Simulation summary

Q: What does r2SCAN meta-GGA give for In4AuAg [P4/mmm, #123]?
A: The bulk modulus is 61 GPa.